Simulation summary

R3c BiAlO3 (11-20) grown on Fm-3m CaF2 (110) by r2SCAN+rVV10 → shortest distance across the interface 2.26 Å
Pnma Ru2Si(001) on Fm-3m ThO2(111) by r2SCAN+rVV10 → shortest distance across the interface 1.74 Å, interface dipole 1.40 eV